Calculated properties

## Ba3Er2Cu2PtO10 [C2/m]
r²SCAN shifted to the HSE06 gap results
589 nm refractive index for polarization 45° off the c-axis: 2.06
index of refraction for b-polarized light (589 nm): 2.07
refractive index at 589 nm in a direction 30° from the a axis: 2.20

## Rb<sub>2</sub>HgBrCl<sub>3</sub> [Immm]
r²SCAN+rVV10 shifted to the HSE06 gap results
a-axis refractive index at 589 nm: 1.84
index of refraction for b-polarized light (589 nm): 1.91
index of refraction along c at a wavelength of 589 nm: 1.81

## RbNpSe<sub>2</sub> [R-3m]
r²SCAN+rVV10 shifted to the HSE06 gap results
refractive index at 589 nm (E ⊥ c): 2.97
index of refraction along c at a wavelength of 589 nm: 2.31

## CuAs<sub>2</sub>F<sub>8</sub> [C2/m]
r²SCAN+rVV10 shifted to the HSE06 gap results
589 nm refractive index for polarization 42° off the c-axis: 1.51
index of refraction for b-polarized light (589 nm): 1.51
refractive index at 589 nm in a direction 30° from the a axis: 1.66

## C6H8ClN3O5 [P-1]
r²SCAN+rVV10 shifted to the HSE06 gap results
refractive index at 589 nm in a direction 24° from the a axis: 1.54
589 nm refractive index for polarization 37° off the c-axis: 1.84
principal refractive index at 589 nm approximately along b*: 1.95

## Cs<sub>5</sub>NaAs<sub>2</sub> [P6<sub>3</sub>/mmc]
r²SCAN+rVV10 shifted to the HSE06 gap results
refractive index at 589 nm (E ⊥ c): 2.73
index of refraction along c at a wavelength of 589 nm: 2.71

## Cs<sub>2</sub>GeS<sub>3</sub> [C2/m]
r²SCAN+rVV10 shifted to the HSE06 gap results
index of refraction for b-polarized light (589 nm): 1.93
refractive index at 589 nm in a direction 16° from the a axis: 2.04
589 nm refractive index for polarization 50° off the c-axis: 2.06

## LaAuOS [P2<sub>1</sub>]
r²SCAN shifted to the HSE06 gap results
index of refraction for b-polarized light (589 nm): 2.32
a-axis refractive index at 589 nm: 2.33
RI (λ = 589 nm, ⊥ ab plane): 2.43

## C4N5S3Cl3 [P21/m]
r²SCAN+rVV10 shifted to the HSE06 gap results
index of refraction for b-polarized light (589 nm): 1.87
refractive index at 589 nm in a direction 27° from the a axis: 2.29
589 nm refractive index for polarization 49° off the c-axis: 3.00

## CoGa2F9 [C2/m]
r²SCAN+U shifted to the HSE06 gap results
index of refraction for b-polarized light (589 nm): 1.47
589 nm refractive index for polarization 36° off the c-axis: 1.47
refractive index at 589 nm in a direction 37° from the a axis: 1.53

## La<sub>2</sub>NiO<sub>3</sub>F<sub>2</sub> [Cccm]
r²SCAN+U shifted to the HSE06 gap results
a-axis refractive index at 589 nm: 1.98
index of refraction for b-polarized light (589 nm): 1.96
index of refraction along c at a wavelength of 589 nm: 1.99

## C<sub>13</sub>H<sub>8</sub>N<sub>2</sub>OTe [C2]
r²SCAN+rVV10 shifted to the HSE06 gap results
589 nm refractive index for polarization 32° off the c-axis: 1.77
index of refraction for b-polarized light (589 nm): 2.46
refractive index at 589 nm in a direction 37° from the a axis: 3.25

## InF4 [C2/m]
r²SCAN+rVV10 shifted to the HSE06 gap results
589 nm refractive index for polarization 32° off the c-axis: 1.39
index of refraction for b-polarized light (589 nm): 1.41
refractive index at 589 nm in a direction 23° from the a axis: 1.50

## NdMn<sub>3</sub>V<sub>4</sub>O<sub>12</sub> [R-3]
r²SCAN+U shifted to the HSE06 gap results
refractive index at 589 nm (E ⊥ c): 2.63
index of refraction along c at a wavelength of 589 nm: 3.58

## RbLaGeSe<sub>4</sub> [P2<sub>1</sub>]
r²SCAN+rVV10 shifted to the HSE06 gap results
index of refraction at 589 nm almost perpendicular to the ab-plane: 2.42
refractive index at 589 nm in a direction 7° from the a axis: 2.57
index of refraction for b-polarized light (589 nm): 2.58

## AgCd(SO<sub>4</sub>)<sub>2</sub> [C2/m]
r²SCAN shifted to the HSE06 gap results
n (λ = 589 nm, E at 17° to b): 1.25
589 nm refractive index for polarization 41° off the c-axis: 2.17
refractive index at 589 nm in a direction 46° from the a axis: 2.79

## RbSc<sub>3</sub>F<sub>10</sub> [Pmma]
r²SCAN shifted to the HSE06 gap results
a-axis refractive index at 589 nm: 1.49
index of refraction for b-polarized light (589 nm): 1.52
index of refraction along c at a wavelength of 589 nm: 1.50

## CoAlTeO<sub>6</sub> [C2/c]
r²SCAN+U shifted to the HSE06 gap results
index of refraction for b-polarized light (589 nm): 2.41
refractive index at 589 nm in a direction 19° from the a axis: 2.42
589 nm refractive index for polarization 19° off the c-axis: 2.57

## SrBiNbO<sub>6</sub> [P-31c]
r²SCAN shifted to the HSE06 gap results
refractive index at 589 nm (E ⊥ c): 2.27
index of refraction along c at a wavelength of 589 nm: 2.00

## Na<sub>2</sub>BaSnO<sub>4</sub> [I-42m]
r²SCAN shifted to the HSE06 gap results
refractive index at 589 nm (E ⊥ c): 1.81
index of refraction along c at a wavelength of 589 nm: 1.83

## CaBiO<sub>3</sub> [C2/m]
r²SCAN shifted to the HSE06 gap results
refractive index at 589 nm in a direction 18° from the a axis: 3.04
index of refraction for b-polarized light (589 nm): 3.11
589 nm refractive index for polarization 52° off the c-axis: 3.87

## Tl<sub>3</sub>PrY<sub>2</sub>Se<sub>6</sub> [C2/m]
r²SCAN+rVV10 shifted to the HSE06 gap results
index of refraction for b-polarized light (589 nm): 2.95
a-axis refractive index at 589 nm: 2.95
RI (λ = 589 nm, ⊥ ab plane): 3.05

## Ag6Se2S [C2/c]
r²SCAN shifted to the HSE06 gap results
589 nm refractive index for polarization 49° off the c-axis: 3.16
refractive index at 589 nm in a direction 37° from the a axis: 3.36
index of refraction for b-polarized light (589 nm): 3.48

## KBiCu<sub>2</sub>S<sub>3</sub> [P-1]
r²SCAN shifted to the HSE06 gap results
n (λ = 589 nm, E at 15° to b): 3.09
refractive index at 589 nm in a direction 14° from the a axis: 3.71
index of refraction at 589 nm almost perpendicular to the ab-plane: 4.08